1. Cu₃Zn₂Ga₈ (P2/m): r²SCAN absorption cross section per unit volume of a small sphere in water from 400 to 700 nm 7.7 μm²/μm³, absorption cross section per unit volume of a small sphere in water from 700 to 1350 nm 2.0 μm²/μm³
2. La₃CoSn₇ (Amm2): r²SCAN absorption cross section per unit volume of a small sphere in water from 400 to 700 nm 14 μm²/μm³, absorption cross section per unit volume of a small sphere in water from 700 to 1350 nm 4.7 μm²/μm³
3. LiYPd₂P₂ (P3̄m1): r²SCAN absorption cross section per unit volume of a small sphere in water from 400 to 700 nm 24 μm²/μm³, absorption cross section per unit volume of a small sphere in water from 700 to 1350 nm 11 μm²/μm³
4. SrPdAuZn (R3m): r²SCAN absorption cross section per unit volume of a small sphere in water from 400 to 700 nm 29 μm²/μm³, absorption cross section per unit volume of a small sphere in water from 700 to 1350 nm 4.9 μm²/μm³
5. Zr2TaZn6 (P6/mmm): r²SCAN absorption cross section per unit volume of a small sphere in water from 400 to 700 nm 16 μm²/μm³, absorption cross section per unit volume of a small sphere in water from 700 to 1350 nm 4.9 μm²/μm³
6. LaCu₂In₂ (C2/m): r²SCAN absorption cross section per unit volume of a small sphere in water from 400 to 700 nm 18 μm²/μm³, absorption cross section per unit volume of a small sphere in water from 700 to 1350 nm 6.1 μm²/μm³
7. Mg₂Ni₁₂Si₇ (P6̄): r²SCAN absorption cross section per unit volume of a small sphere in water from 400 to 700 nm 18 μm²/μm³, absorption cross section per unit volume of a small sphere in water from 700 to 1350 nm 5.1 μm²/μm³
8. ordered Na₀.₅Li₁.₅Ge (Pnma): r²SCAN absorption cross section per unit volume of a small sphere in water from 400 to 700 nm 24 μm²/μm³, absorption cross section per unit volume of a small sphere in water from 700 to 1350 nm 8.0 μm²/μm³